Task: estimate the PBE result for VCoSi (space group F-43m).
Answer: cell volume V (12 atoms) 159.1 Å³

Q: What does SevenNet-0 (machine-learned potential) give for Y<sub>2</sub>CS (space group P6<sub>3</sub>/mmc)?
A: The cell volume V is 153.8 Å³, the number of formula units Z is 2 and the volume per atom is 19.23 Å³.

Q: What does r²SCAN give for Hf<sub>3</sub>SiO<sub>8</sub> (space group C2)?
A: The cell volume V is 253.7 Å³ and the number of atoms in the cell is 24.

Q: What does r²SCAN+rVV10 give for AlScSr<sub>3</sub>N<sub>4</sub> (space group Pnna)?
A: The cell volume V (Z = 4) is 601.9 Å³.

Task: estimate the r²SCAN result for Zn<sub>4</sub>CdSeTe<sub>4</sub> (space group R-3m).
Answer: cell volume V (hexagonal axes) 702.4 Å³ and number of formula units Z 3

Q: What does PET-OMAD-S (machine-learned potential) give for Sc8AsP3Se4 (space group R-3m)?
A: The cell volume V (hexagonal axes) is 918.1 Å³ and the number of atoms in the cell is 48.

Task: estimate the rev-vdW-DF2 result for ReSeTe (space group R3m).
Answer: cell volume V (hexagonal axes) 202.0 Å³ and number of formula units Z 3

Q: What does MACE-MPA-0 (machine-learned potential) give for SnSi<sub>3</sub> (space group R3m)?
A: The cell volume V (hexagonal axes) is 575.6 Å³, the number of formula units Z is 6 and the volume per atom is 23.98 Å³.

Q: What does r²SCAN give for Zr27Ti26C54As (space group P-1)?
A: The cell volume V is 1257 Å³ and the number of atoms in the cell is 108.

Q: What does r²SCAN give for PbCs<sub>2</sub>F<sub>6</sub> (space group P-3m1)?
A: The cell volume V is 179.0 Å³ and the number of formula units Z is 1.

Task: estimate the r²SCAN+rVV10 result for W2Mo2Te7Se (space group Pm).
Answer: cell volume V (12 atoms) 302.6 Å³

Task: estimate the LDA result for GaP (space group R-3m).
Answer: cell volume V (hexagonal axes) 241.0 Å³ and number of formula units Z 6

Q: What does r²SCAN give for Hf<sub>8</sub>Pt<sub>2</sub>N<sub>7</sub> (space group R3m)?
A: The cell volume V (hexagonal axes) is 651.3 Å³, the number of formula units Z is 3 and the volume per atom is 12.77 Å³.

Q: What does r²SCAN+rVV10 give for vacancy-ordered double perovskite SnRb<sub>2</sub>Br<sub>6</sub> (space group Fm-3m)?
A: The cell volume V is 1187 Å³, the number of formula units Z is 4 and the volume per atom is 32.98 Å³.

Q: What does r²SCAN give for La<sub>7</sub>Sb (space group Fm-3m)?
A: The cell volume V (32 atoms) is 1067 Å³ and the volume per atom is 33.34 Å³.

Task: estimate the PBEsol result for TaBiCa<sub>2</sub>O<sub>6</sub> (space group Fm-3m).
Answer: cell volume V (Z = 4) 600.6 Å³

Q: What does r²SCAN give for BeYSi (space group I-4m2)?
A: The cell volume V is 210.5 Å³ and the number of formula units Z is 4.

Q: What does PET-OMat-S (machine-learned potential) give for CuRhMnHf (space group P-42m)?
A: The cell volume V is 248.1 Å³ and the number of formula units Z is 4.

Task: estimate the r²SCAN result for TiLaO<sub>2</sub>S (space group P4/mmm).
Answer: cell volume V (5 atoms) 75.86 Å³

Q: What does r²SCAN give for BaSe<sub>2</sub>Te (space group P-42<sub>1</sub>m)?
A: The cell volume V is 243.2 Å³, the number of atoms in the cell is 8 and the volume per atom is 30.39 Å³.

Q: What does PBEsol give for Ru<sub>4</sub>AsP (space group P4mm)?
A: The cell volume V is 83.59 Å³ and the number of formula units Z is 1.

Q: What does r²SCAN give for ZrPb<sub>2</sub>SiO<sub>6</sub> (space group Amm2)?
A: The cell volume V is 268.7 Å³ and the number of atoms in the cell is 20.

Q: What does N12 give for GeC (space group P4<sub>2</sub>/mnm)?
A: The cell volume V is 98.10 Å³, the number of atoms in the cell is 8 and the volume per atom is 12.26 Å³.

Task: estimate the r²SCAN result for KH3F4 (space group R-3c).
Answer: cell volume V (hexagonal axes, Z = 6) 551.0 Å³